formula  symmetry  method  remark  share of the crystal's semilocal gap that the face keeps [%]
Ba3Ag2S4  C2/m  derived from a search for surface states (r2SCAN+rVV10)  may differ on a face or cut of like energy  81